Calculated properties

Calculations on BiHgOS (space group C2) with r2SCAN yield a volume of the conventional unit cell of 345.8 Å³, a number of atoms in the cell of 16 and a volume per atom of 21.61 Å³.
With r²SCAN+rVV10, we obtain for rhombohedral BaSrIn2Cl6 (space group R3) a volume of the conventional unit cell (hexagonal axes, 30 atoms) of 930.9 Å³.
With r²SCAN+rVV10, we obtain for trigonal ZrSnW2N6 (space group P-3) a volume of the conventional unit cell of 277.0 Å³ and a number of formula units Z of 2.
Calculations on monoclinic Sr2Ni2In3Sn3 (space group C2) with PBEsol yield a volume of the conventional unit cell (Z = 2) of 476.3 Å³.
Calculations on orthorhombic Lu2S2Te (space group Immm) with HSE06 yield a volume of the conventional unit cell of 285.5 Å³ and a number of formula units Z of 2.
With PET-OMat-S (machine-learned potential), we obtain for rhombohedral Hf2Zr2NbN5 (space group R-3m) a volume of the conventional unit cell (hexagonal axes) of 352.0 Å³, a number of formula units Z of 3 and a volume per atom of 11.73 Å³.
With r2SCAN, we obtain for rhombohedral W2Co3Cu (space group R-3m) (remark: doubtful: the cells may be in different spin or electronic states, so their differences needn't come from the stated change) a volume of the conventional unit cell (hexagonal axes) of 223.7 Å³, a number of atoms in the cell of 18 and a volume per atom of 12.43 Å³.
With r²SCAN+D4, we obtain for hexagonal SbCl3 (space group P63/mmc) a volume of the conventional unit cell of 259.8 Å³ and a number of formula units Z of 2.